First-principles data

Formula	Space group	Method	Remark	Result
δ-Ni2Al3	P-3m1	GGA-PBEsol	-	volume of the conventional unit cell (5 atoms) 67.44 Å³
monoclinic VNb2WO8	Pm	PET-OMat-S (machine-learned potential)	doubtful: it relaxed to a cell whose proportions differ from the given one's by over 8%	cell volume 144.5 Å³; number of formula units Z 1
triclinic InAu2LaO4	P-1	r²SCAN	-	unit cell volume (64 atoms) 1000 Å³; volume per atom 15.63 Å³
orthorhombic Zn3BeSe2Te2	Pmm2	GGA-PBEsol	-	unit-cell volume (8 atoms) 188.5 Å³
rhombohedral ordered InTe0.5S0.5	R-3m	MACE-MPA-0 (machine-learned potential)	-	unit cell volume (hexagonal axes) 325.8 Å³; number of atoms in the cell 12
monoclinic Cu3Ni2	C2/m	EAM (force field)	-	unit cell volume (Z = 2) 116.3 Å³
monoclinic PtIrSnO6	Cm	DFT-LDA	doubtful	conventional cell volume 207.8 Å³; number of formula units Z 2; volume per atom 11.54 Å³
YMn3Hf3Ge6	P6mm	GGA-PBEsol	-	volume of the conventional unit cell 221.3 Å³; number of atoms in the cell 13
cubic AgPd4Sr	F-43m	GAM	-	cell volume (Z = 4) 483.8 Å³
hP12-WB2	-	GGA-PBEsol	-	unit cell volume 108.7 Å³; number of formula units Z 4
Ga4AlN5	I-4	PET-OMat-S+D3(BJ) (machine-learned potential)	-	unit-cell volume 225.7 Å³; number of formula units Z 2
orthorhombic La5LiSi4	Amm2	MACE-MPA-0 (machine-learned potential)	-	unit cell volume (20 atoms) 557.3 Å³; volume per atom 27.87 Å³
rhombohedral Cd2SSe	R-3m	GGA-PBEsol	-	unit cell volume (hexagonal axes) 252.6 Å³; number of formula units Z 3; volume per atom 21.05 Å³
SnPtS4	C2/m	optB88-vdW	-	volume of the unit cell (12 atoms) 260.8 Å³; volume per atom 21.74 Å³
monoclinic ScBi2Li3S6	C2/m	r²SCAN	-	unit cell volume 490.1 Å³; number of atoms in the cell 24; volume per atom 20.42 Å³
tetragonal CdBaSb2	I4/mmm	r²SCAN	-	unit cell volume (16 atoms) 520.0 Å³